Calculated properties

Compound; Space group; Theory; Result
triclinic ZrGdO4; P-1; DFT-r2SCAN; "conventional cell volume 299.0 Å³; number of atoms in the cell 24"
rhombohedral TlLiKAs; R3m; DFT-r2SCAN; unit cell volume (hexagonal axes, 12 atoms) 339.3 Å³